DFT results

ZrRuC (P-62m)
functional: PBEsol+DMFT
largest lasting magnetic moment of any d shell in the paramagnetic regime: 0.121 μ_B
max. d-shell μ_inst: 1.515 μ_B
ratio of the quasiparticle effective mass to the band mass: 1.099